Calculated properties

Q: What does r2SCAN meta-GGA give for HfMn4Sn (space group F-43m)?
A: The reflectivity (450 nm) is 53 %, the reflectivity (550 nm) is 58 %, the reflectivity (633 nm) is 58 % and the reflectivity (650 nm) is 58 %.